{"compound": "a-Ta-Bi-Ge-O (cation ratio Ta:Bi:Ge = 52:35:13)", "method": "r2SCAN+rVV10", "remark": "a learned potential made the glass; this method failed its lab check; its conductivities tend to be low", "Allen-Feldman thermal conductivity at 300 K [W/(m K)]": 0.583, "thermal diffusivity at 300 K [mm²/s]": 0.273}
{"compound": "a-Sn-Mg-O (cation ratio Sn:Mg = 71:29)", "method": "r2SCAN+rVV10", "remark": "a learned potential made the glass; this method failed its lab check; its conductivities tend to be low", "Allen-Feldman thermal conductivity at 300 K [W/(m K)]": 0.850, "thermal diffusivity at 300 K [mm²/s]": 0.338}
{"compound": "amorphous Al91Si9 oxide", "method": "r2SCAN+rVV10", "remark": "a learned potential made the glass; this method failed its lab check; its conductivities tend to be low", "Allen-Feldman thermal conductivity at 300 K [W/(m K)]": 1.52, "thermal diffusivity at 300 K [mm²/s]": 0.617}
{"compound": "amorphous Hf53Y47 oxynitride with 22% N", "method": "r2SCAN+rVV10", "remark": "a learned potential made the glass; this method failed its lab check; its conductivities tend to be low", "Allen-Feldman thermal conductivity at 300 K [W/(m K)]": 0.817, "thermal diffusivity at 300 K [mm²/s]": 0.345}
{"compound": "a-Hf-Y-La-Al-O (cation ratio Hf:Y:La:Al = 43:37:15:5)", "method": "r2SCAN+rVV10", "remark": "a learned potential made the glass; this method failed its lab check; its conductivities tend to be low", "Allen-Feldman thermal conductivity at 300 K [W/(m K)]": 0.801, "thermal diffusivity at 300 K [mm²/s]": 0.338}
{"compound": "amorphous germanium-sulfur (38 at.% Ge and 62 at.% S)", "method": "r2SCAN+rVV10", "remark": "a learned potential made the glass; this method failed its lab check; its conductivities tend to be low", "Allen-Feldman thermal conductivity at 300 K [W/(m K)]": 0.228, "thermal diffusivity at 300 K [mm²/s]": 0.163}
{"compound": "amorphous germanium-arsenic-selenium (15 at.% Ge, 34 at.% As and 51 at.% Se)", "method": "r2SCAN+rVV10", "remark": "a learned potential made the glass; this method failed its lab check; its conductivities tend to be low", "Allen-Feldman thermal conductivity at 300 K [W/(m K)]": 0.150, "thermal diffusivity at 300 K [mm²/s]": 0.111}
{"compound": "amorphous germanium-antimony-tellurium (22 at.% Ge, 39 at.% Sb and 39 at.% Te)", "method": "r2SCAN+rVV10", "remark": "a learned potential made the glass; this method failed its lab check; its conductivities tend to be low", "Allen-Feldman thermal conductivity at 300 K [W/(m K)]": 0.157, "thermal diffusivity at 300 K [mm²/s]": 0.126}
{"compound": "amorphous In79Mg21 oxide", "method": "r2SCAN+rVV10", "remark": "a learned potential made the glass; this method failed its lab check; its conductivities tend to be low", "Allen-Feldman thermal conductivity at 300 K [W/(m K)]": 0.808, "thermal diffusivity at 300 K [mm²/s]": 0.320}
{"compound": "a-Hf26.9Si7.2O61.3N4.6", "method": "r2SCAN+rVV10", "remark": "a learned potential made the glass; this method failed its lab check; its conductivities tend to be low", "Allen-Feldman thermal conductivity at 300 K [W/(m K)]": 0.744, "thermal diffusivity at 300 K [mm²/s]": 0.311}
{"compound": "a-Al-Sr-O (cation ratio Al:Sr = 57:43)", "method": "r2SCAN+rVV10", "remark": "a learned potential made the glass; this method failed its lab check; its conductivities tend to be low", "Allen-Feldman thermal conductivity at 300 K [W/(m K)]": 0.750, "thermal diffusivity at 300 K [mm²/s]": 0.365}
{"compound": "amorphous arsenic-selenium (48 at.% As and 52 at.% Se)", "method": "r2SCAN+rVV10", "remark": "a learned potential made the glass; this method failed its lab check; its conductivities tend to be low", "Allen-Feldman thermal conductivity at 300 K [W/(m K)]": 0.154, "thermal diffusivity at 300 K [mm²/s]": 0.112}
{"compound": "a-Si-La-Nb-Al-O (cation ratio Si:La:Nb:Al = 43:24:19:14)", "method": "r2SCAN+rVV10", "remark": "a learned potential made the glass; this method failed its lab check; its conductivities tend to be low", "Allen-Feldman thermal conductivity at 300 K [W/(m K)]": 0.682, "thermal diffusivity at 300 K [mm²/s]": 0.337}
{"compound": "a-Al-Si-P-O (cation ratio Al:Si:P = 48:36:16)", "method": "r2SCAN+rVV10", "remark": "a learned potential made the glass; this method failed its lab check; its conductivities tend to be low", "Allen-Feldman thermal conductivity at 300 K [W/(m K)]": 0.921, "thermal diffusivity at 300 K [mm²/s]": 0.484}
{"compound": "amorphous silver-gallium-germanium-selenium (20 at.% Ag, 19 at.% Ga, 27 at.% Ge and 34 at.% Se)", "method": "r2SCAN+rVV10", "remark": "a learned potential made the glass; this method failed its lab check; its conductivities tend to be low", "Allen-Feldman thermal conductivity at 300 K [W/(m K)]": 0.253, "thermal diffusivity at 300 K [mm²/s]": 0.146}
{"compound": "amorphous tin-selenium (15 at.% Sn and 85 at.% Se)", "method": "r2SCAN+rVV10", "remark": "a learned potential made the glass; this method failed its lab check; its conductivities tend to be low", "Allen-Feldman thermal conductivity at 300 K [W/(m K)]": 0.128, "thermal diffusivity at 300 K [mm²/s]": 0.101}